Simulation summary

| formula | space group | theory | result |
|---|---|---|---|
| monoclinic MgBeSe2 | Cm | PET-OMAD-S (machine-learned potential) | cell volume (16 atoms) 337.2 Å³ |
| clinopyroxene CaZnGe2O6 | C2/c | r2SCAN | conventional cell volume (Z = 4) 479.2 Å³; volume per atom 11.98 Å³ |